Simulation summary

Crystal & Space group & System & experiment & Theory & Remark & Result \\
\hline
Na2AgU2Se6 & C2/m, no. 12 & - & - & r2SCAN+rVV10 & - & distance to the next valence band of its spin 0.57 eV \\
CaCuZn & Imma, no. 74 & - & - & DFT (PBEsol) & - & lowest optical phonon at the zone centre (negative if imaginary) 102.4 cm⁻¹; electron-phonon coupling constant λ 0.425; electrons' mean free path at 300 K 7.304 nm \\
MnGaAlSe4 & I-4, no. 82 & - & - & r2SCAN+rVV10 & - & magnetic moment 0.00 μB/atom \\
Sc2Hf3N4 & P-3m1 & partner: Mg(0001), face: (0 0 1) & - & r2SCAN+rVV10 & - & work of adhesion to Mg(0001) by r2SCAN+rVV10 3.09 J/m²; wetting ratio with Mg(0001) by r2SCAN+rVV10 2.185; energy of the interface with Mg(0001) by r2SCAN+rVV10 0.37 J/m² \\
La2Ga3Ge & P-6m2, no. 187 & - & - & DFT (r2SCAN) & - & density 6.58 g/cm³ \\
Ba2In3Sn2 & C2/m, no. 12 & - & - & DFT (r2SCAN) & - & mean Bader charge (Ba) 1.20 e; mean Bader charge (In) -0.31 e; mean Bader charge (Sn) -0.73 e \\
InBi4Se7 & P-3m1, no. 164 & - & - & r2SCAN+SOC & - & density of states within about 0.4 eV of the Fermi level 0.280 states/eV per atom \\
RaEuF5 & C2/c, no. 15 & - & - & r2SCAN shifted to the HSE06 gap & - & onset of direct absorption at 1 per μm 5.27 eV; theoretical onset above band gap 0.01 eV; onset of direct absorption at 10 per μm 6.71 eV; direct absorption at 589 nm 0.00 per μm; efficiency of an ideal solar cell 0.5 μm thick by direct absorption 0.0 % \\
NaAl4W3Re4O27 & Pmc21 & - & - & DFT (r2SCAN) & - & density 6.12 g/cm³; energy above competing phases 48 meV/atom; cohesive energy 6.05 eV/atom; states at Fermi level 0.08 per eV per atom \\
Sr6CaHf(BO3)6 & R-3, no. 148 & aluminum-on-hafnium substitution & - & r2SCAN with HSE06 band edges & further charges may be stable & unpaired electrons (charge 0) 1; unpaired electrons (charge -1) 0.00 \\
Fe2RhSe4 & C2/m, no. 12 & - & - & r2SCAN+rVV10 & - & electrons per atom (filled shells, Fe 3d) 6.5; band centre from the Fermi level (filled shells, Fe 3d) -3.29 eV; electrons per atom (filled shells, Rh 4d) 8.0; band centre from the Fermi level (filled shells, Rh 4d) -2.80 eV; electrons per atom (filled shells, Se 4p) 4.5; band centre from the Fermi level (filled shells, Se 4p) -3.77 eV \\
ZnGaCrO4 & Imma, no. 74 & - & - & r2SCAN+U shifted to the HSE06 gap & - & refractive index at 589 nm (along a) 2.00; refractive index at 589 nm (along b) 2.03; refractive index at 589 nm (along c) 2.02 \\
Tb3OsO7 & Cmcm & 189Os Mössbauer spectrum & - & DFT (r2SCAN) & - & isomer shift against a source of ¹⁸⁹Ir (Os) -0.19 mm/s \\
CaAlTa2O6 & Pmmm, no. 47 & - & - & r2SCANh & - & magnetic moment 0.00 μB/atom \\
Mg5GeBr12 & C2/m, no. 12 & - & - & r2SCAN+rVV10 & - & energy above hull 6 meV/atom; cohesive energy 3.23 eV/atom; density 3.94 g/cm³ \\
La2RhPd & P2_1/m, no. 11 & - & - & DFT (r2SCAN) & - & elastic constant (C46) 4.1 GPa \\
WS2 & P-6m2 & - & WS2 (P63/mmc): cohesive energy = 5.78 eV per atom & r2SCAN+rVV10 & - & cohesive energy with spin-orbit coupling 5.60 eV/atom \\
Ca3RhCu & P21/m & - & - & PBEsol+DMFT & - & largest lasting moment of a d shell in the paramagnet 0.019 μB; largest instantaneous moment of a d shell 0.877 μB; mass enhancement of the quasiparticles 1.011 \\
LaZr2Ga2 & I4/mmm, no. 139 & - & - & DFT (r2SCAN) & - & resistivity times mean free path along worst axis 17.0 ×10⁻¹⁶ Ω m²; spin polarisation of current 27 % \\
Sr3Fe2NbO9 & P-3m1, no. 164 & - & - & r2SCAN+U & - & site moments (Fe) 3.77 μB; site moments (Nb) 0.03 μB \\
PdGeF6 & R-3, no. 148 & - & - & DFT (r2SCAN) & - & electron density of states mass 21 m_e; effective density of conduction states at 300 K 2.3e+21 per cm³; distance to the next conduction band of its spin 0.05 eV; hole mass 19 m_e; hole density of states mass 28 m_e; effective density of valence states at 300 K 3.7e+21 per cm³ \\
C2/m As2Te3(001) on I41/amd TbAsO4(100) & - & - & - & r2SCAN+rVV10 with HSE06 band edges & 4f levels left out & valence offset (film less substrate) 3.82 eV; conduction offset (film less substrate) -1.52 eV \\
TlIn3F10 & Pmma & - & - & DFT (r2SCAN) & - & volume 14.8 Å³/atom \\
TiSi2(010) [Cmcm] deposited on Zr3GeO8(001) & - & - & - & r2SCAN+rVV10 & - & shortest distance across 1.95 Å; interface dipole -0.06 eV \\
AgHg2GaSe3S & Cm, no. 8 & - & - & DFT (PBEsol) & - & formation energy -0.31 eV/atom \\
Ca5MnO6 & C2/m, no. 12 & at 300 kelvin & - & r2SCAN+U & - & median free path (heat carriers) 8.2 nm; median speed (heat carriers) 3.8 km/s; median lifetime (heat carriers) 2.6 ps \\
BaAs2P & C2/m, no. 12 & free carriers (electrons) & - & HSE06 with spin–orbit coupling & - & Seebeck coefficient at 300 K (doping 1e+18 per cm³) -436 μV/K; Seebeck coefficient at 300 K (doping 1e+19 per cm³) -241 μV/K; Seebeck coefficient at 300 K (doping 1e+20 per cm³) -76 μV/K; Seebeck coefficient at 300 K (doping 1e+21 per cm³) -34 μV/K \\
Zr6Pt7Al16 & Fm-3m, no. 225 & (111) facet, 3 Al termination above Pt4Al2 & - & DFT (r2SCAN) & - & work function 4.64 eV \\
SrLaNS & R3m, no. 160 & - & - & DFT (PBEsol) & without LO-TO splitting & highest zone-center phonon 377 cm-1 \\
β-Mo2N & - & - & - & DFT (r2SCAN) & - & ratio of the second-greatest to the greatest of the three principal plasma energies 1; share of sunlight that a flat surface absorbs 38 %; transmittance of daylight through a film 200 nm thick 0.00 %; plasmonic quality −ε1/ε2 at 555 nm 0.00; reflectance at 555 nm 58 %; contrast of the reflectance between polarisations at 555 nm 1 points \\
Zn4TeSe3 & R3m, no. 160 & - & - & DFT (r2SCAN) & - & magnetic moment 0.00 μB/atom \\
Li2Sc2HfS6 & C2/m, no. 12 & - & - & r2SCAN shifted to the HSE06 gap & - & refractive index at long wavelengths 2.51; electronic permittivity 6.29; refractive index at 589 nm 2.70; birefringence at long wavelengths 0.221; birefringence at 589 nm 0.304; onset of direct absorption at 1 per μm 3.30 eV \\